[r2SCAN] Dy2Ni3Si5 (Ibam): distance to the convex hull = 0.0 meV atom⁻¹, DOS at E_F = 0.24 per eV per atom, bare Sommerfeld coefficient = 5.6 mJ/(mol K²), calculated density = 7.20 g/cm³
[r2SCAN] YZrGa (P4/nmm): distance to the convex hull = 24 meV atom⁻¹, cohesion energy = 4.73 eV/atom, DOS at E_F = 0.75 per eV per atom, bare Sommerfeld coefficient = 5.31 mJ/(mol K²), calculated density = 5.81 g/cm³
[r2SCAN] Zr-Pt-Al compound ZrPt9Al2 (P4/mmm): distance to the convex hull = 3 meV atom⁻¹, cohesion energy = 6.20 eV/atom, DOS at E_F = 0.55 per eV per atom, bare Sommerfeld coefficient = 15.5 mJ/(mol K²), calculated density = 17.26 g/cm³, formation energy E_f calculated with spin–orbit coupling (SOC) = -0.833 eV/atom
[r2SCAN] Cu2PtSi (copper platinum silicide) (Immm): distance to the convex hull = 80 meV atom⁻¹, cohesion energy = 4.80 eV/atom, DOS at E_F = 0.26 per eV per atom, bare Sommerfeld coefficient = 2.48 mJ/(mol K²), calculated density = 11.48 g/cm³, formation energy E_f calculated with spin–orbit coupling (SOC) = -0.252 eV/atom
[r2SCAN] Sc2PdGa (Pmma): distance to the convex hull = 1 meV atom⁻¹, cohesion energy = 4.54 eV/atom, DOS at E_F = 0.51 per eV per atom, bare Sommerfeld coefficient = 4.80 mJ/(mol K²), calculated density = 6.03 g/cm³
[r2SCAN] FeCo2Rh9 (P4/mmm): distance to the convex hull = 32 meV atom⁻¹, cohesion energy = 5.28 eV/atom, DOS at E_F = 0.85 per eV per atom, bare Sommerfeld coefficient = 24.1 mJ/(mol K²), calculated density = 11.39 g/cm³
[r2SCAN] Ti2NiPdCu2Al2 (P-4m2): distance to the convex hull = 1 meV atom⁻¹, cohesion energy = 4.67 eV/atom, DOS at E_F = 0.44 per eV per atom, bare Sommerfeld coefficient = 8.32 mJ/(mol K²), calculated density = 6.76 g/cm³
[r2SCAN] Mg3Rh7P4 (magnesium rhodium phosphide) (C2/m): distance to the convex hull = 42 meV atom⁻¹, cohesion energy = 4.83 eV/atom, DOS at E_F = 0.43 per eV per atom, bare Sommerfeld coefficient = 14.1 mJ/(mol K²), calculated density = 7.52 g/cm³
[r2SCAN] TiPd7Cu4 (P-3m1): distance to the convex hull = 73 meV atom⁻¹, cohesion energy = 4.31 eV/atom, DOS at E_F = 0.47 per eV per atom, bare Sommerfeld coefficient = 13.3 mJ/(mol K²), calculated density = 10.42 g/cm³
[r2SCAN] Sc-Ni compound Sc4Ni3 (C2/m): distance to the convex hull = 83 meV atom⁻¹, cohesion energy = 4.62 eV/atom, DOS at E_F = 0.63 per eV per atom, bare Sommerfeld coefficient = 10.36 mJ/(mol K²), calculated density = 4.61 g/cm³
[r2SCAN+rVV10] Ba-In-Bi compound BaIn2Bi2 (P63/mmc): distance to the convex hull = 14 meV atom⁻¹, cohesion energy = 3.05 eV/atom, DOS at E_F = 0.008 per eV per atom, bare Sommerfeld coefficient = 0.095 mJ/(mol K²), calculated density = 6.97 g/cm³, formation energy E_f calculated with spin–orbit coupling (SOC) = -0.514 eV/atom
[r2SCAN] Ti6ON (P-31c): distance to the convex hull = 17 meV atom⁻¹, cohesion energy = 5.77 eV/atom, DOS at E_F = 0.48 per eV per atom, bare Sommerfeld coefficient = 9.04 mJ/(mol K²), calculated density = 4.84 g/cm³